Within r2SCAN+rVV10, aluminum antimonide (111)B with a Ti2AlN(0001) overlayer, coincidence cell 2 is found to have a shortest distance across of 2.67 Å and an interface dipole of -0.309 eV. Within r2SCAN meta-GGA, Rh2PdSi (001) (Pnma, #62) is found to have a work function of 4.23 eV. BaThN2 (P63/mmc, #194) was studied in r2SCAN meta-GGA, where its net magnetic moment equals 0.00 μB/atom. PtAlSn (F-43m, #216) was studied in DFT-LDA, where its bulk modulus equals 134 GPa. Cd4SnSe5 (I4/mmm, #139) was studied in DFT (PBEsol), where its lowest optical phonon at the zone centre (negative if imaginary) equals 32.60 cm⁻¹. Within r2SCAN meta-GGA, NdRhSi3 (I4mm) is found to have a mean interband ε2 from 800 to 2500 nm of 32. Within r2SCAN meta-GGA, NaAg3S2 (Fd-3m, #227) is found to have an energy above hull of 0.0 meV/atom, a cohesive energy of 3.06 eV/atom and a density of 5.71 g/cm³. the AgMg(110)/magnesium oxide (001) interface was studied in r2SCAN+rVV10, where its spacing equals 2.68 Å.